Calculations on Nb3CN2 in Immm with DFT (PBEsol) yield a conventional cell volume of 128.3 Å³ and a number of atoms in the cell of 12.
With r2SCAN meta-GGA, we obtain for Ta3Nb4Rh6 in R-3m a unit-cell volume (hexagonal axes, Z = 3) of 628.3 Å³ and a volume per atom of 16.11 Å³.
With DFT-LDA, we obtain for geikielite (MgTiO3) in R-3 a unit cell volume (hexagonal axes) of 299.9 Å³ and a number of atoms in the cell of 30.
Calculations on V2Nb3MoC4 in P3m1 with PET-OMat-S (machine-learned potential) yield a unit-cell volume (Z = 1) of 124.5 Å³ and a volume per atom of 12.45 Å³.
With DFT (PBE), we obtain for PbZnSe2 in P3m1 a unit cell volume of 123.5 Å³, a number of formula units Z of 1 and a volume per atom of 30.87 Å³.
Calculations on Heusler Ni2CuSn with AM05 yield a unit cell volume of 206.1 Å³ and a number of atoms in the cell of 16.
With EAM (force field), we obtain for Al3Ti2 in R-3m a unit-cell volume (hexagonal axes) of 259.8 Å³, a number of atoms in the cell of 15 and a volume per atom of 17.32 Å³.
With DFT (PBEsol), we obtain for Ag2CoSnS4 in I-4 a volume of the unit cell (16 atoms) of 342.8 Å³.
Calculations on scheelite-type barium tungsten oxide with DFT-LDA yield a unit cell volume of 378.8 Å³ and a number of atoms in the cell of 24.
With r2SCAN+rVV10, we obtain for Na2Pb2TeSe2 in R3m a volume of the unit cell (hexagonal axes) of 614.2 Å³ and a number of formula units Z of 3.
With PET-MAD-S 1.6+D3(BJ) (machine-learned potential), we obtain for GeSnS3Se in P3m1 a unit cell volume of 132.1 Å³ and a number of formula units Z of 1.
With r2SCAN meta-GGA, we obtain for CuAgSb2N4 in I-4 a unit cell volume (Z = 2) of 229.7 Å³.
Calculations on Cu2ZnSiTe2S2 in Fmm2 with r2SCAN meta-GGA yield a volume of the unit cell (Z = 4) of 705.0 Å³ and a volume per atom of 22.03 Å³.
Calculations on TiS3 in P21/m with HSE06+D3 yield a volume of the unit cell of 147.6 Å³, a number of atoms in the cell of 8 and a volume per atom of 18.45 Å³.
Calculations on YScN2 in Cm with PET-OMat-S (machine-learned potential) yield a unit cell volume (Z = 8) of 420.9 Å³.
With PET-OMat-S (machine-learned potential), we obtain for CeAu2Mg in Fm-3m a cell volume V (16 atoms) of 352.6 Å³.
Calculations on Cu2InGaO4 in P2/m with PET-MAD-S 1.6 (machine-learned potential) yield a volume of the unit cell of 97.77 Å³ and a number of formula units Z of 1.
With PET-OMAD-S (machine-learned potential), we obtain for Pb2Cd3SnS6 in P3m1 a volume of the unit cell of 266.4 Å³ and a number of formula units Z of 1.
Calculations on TiMo3Si2C6 in P3m1 with r2SCAN meta-GGA yield a unit cell volume of 144.2 Å³, a number of atoms in the cell of 12 and a volume per atom of 12.02 Å³.
With PET-OMat-S (machine-learned potential), we obtain for CoNiAl4 in R-3m a cell volume (hexagonal axes, Z = 3) of 272.8 Å³.
Calculations on ordered VGe0.25Sn0.75 in Cm with r2SCAN+rVV10 yield a conventional cell volume of 313.0 Å³ and a number of atoms in the cell of 16.
Calculations on CaHgO2 in R-3m with HSE06 hybrid DFT yield a unit-cell volume (hexagonal axes) of 209.6 Å³ and a number of formula units Z of 3.
With r2SCAN meta-GGA, we obtain for strontium titanium oxide (SrTiO3) in R-3 a cell volume (hexagonal axes) of 396.6 Å³ and a number of atoms in the cell of 30.
Calculations on AgSbN2 in I-42d with r2SCAN meta-GGA yield a cell volume V of 246.9 Å³ and a number of atoms in the cell of 16.
With SevenNet-l3i5 (machine-learned potential), we obtain for Cs3KF4 in R3m a unit cell volume (hexagonal axes) of 656.8 Å³ and a number of formula units Z of 3.
Calculations on Zn2GaAsN4 in Pmn21 with r2SCAN meta-GGA yield a conventional cell volume of 182.1 Å³ and a number of formula units Z of 2.
With SevenNet-0 (machine-learned potential), we obtain for MgLu2O4 in Cmce a volume of the conventional unit cell of 343.0 Å³ and a number of atoms in the cell of 28.
With PET-MAD-S 1.6 (machine-learned potential), we obtain for YGa2InN4 in I-4m2 a unit cell volume of 187.2 Å³ and a number of formula units Z of 2.
Calculations on BaSr2Zn3O6 in C2 with HSE06 hybrid DFT yield a cell volume V of 378.5 Å³ and a number of formula units Z of 2.
Calculations on Li2ZnSiS4 in C2 with DFT-LDA yield a volume of the conventional unit cell (16 atoms) of 297.6 Å³ and a volume per atom of 18.60 Å³.
With r2SCAN meta-GGA, we obtain for Sn5O6 in Cc a cell volume V of 824.1 Å³ and a number of formula units Z of 4.
With r2SCAN+rVV10, we obtain for Bi4S3Te3 in C2/m a unit-cell volume of 628.7 Å³, a number of formula units Z of 2 and a volume per atom of 31.43 Å³.